Simulation summary

Crystal & Symmetry & System & Functional & EPC constant λ (r2SCAN, SOC-corrected where applicable) \\
\hline
trigonal intermetallic YZr₃Al₈ & P3m1 & spin-orbit: if heavy & linear response in r2SCAN & 0.17 \\